Computed values

## tetragonal GaP (gallium phosphide) (P4$_2$/mnm, no. 136)
MACE-MPA-0 (machine-learned potential) results
unit-cell volume (8 atoms): 175.4 Å³

## LaBr2Cl (Pm)
PBE results
unit cell volume: 244.3 Å³
number of atoms in the cell: 8
volume per atom: 30.53 Å³

## tetragonal Sr$_2$In$_4$Ga$_3$Al (P$\bar{4}$m2, no. 115)
r²SCAN results
unit-cell volume: 250.8 Å³
number of formula units Z: 1

## GeH2Tb (Cmcm)
r²SCAN results
conventional cell volume: 201.9 Å³
number of formula units Z: 4

## orthorhombic In$_2$O$_3$ (indium oxide) (Fdd2, no. 43)
PBE+D3(BJ) results
cell volume (40 atoms): 499.6 Å³

## monoclinic MgLi$_2$SiS$_2$Se$_2$ (C2, no. 5)
MS0 results
unit cell volume: 342.7 Å³
number of atoms in the cell: 16

## MgSc2GeN4 (I-42m)
PET-OMat-S+D3(BJ) (machine-learned potential) results
unit cell volume: 210.4 Å³
number of atoms in the cell: 16

## CoCrMgO4 (Imma)
r²SCAN results
unit-cell volume (Z = 4): 276.6 Å³